First-principles data

Compound; Space group; Method; Remark; Result
HIO3; P212121; r2SCAN and r2SCAN+rVV10; signs depend on the cell's orientation; "lattice contribution to the linear electro-optic coefficient r52 -5.28 pm/V; lattice contribution to the linear electro-optic coefficient r63 -4.48 pm/V; lattice contribution to the linear electro-optic coefficient r41 -3.72 pm/V"
CdAlSbTe; R3m; r2SCAN and r2SCAN+rVV10; signs depend on the cell's orientation; "lattice contribution to the linear electro-optic coefficient r33 0.36 pm/V; lattice contribution to the linear electro-optic coefficient r22 -0.14 pm/V; lattice contribution to the linear electro-optic coefficient r51 0.17 pm/V; lattice contribution to the linear electro-optic coefficient r13 -0.15 pm/V"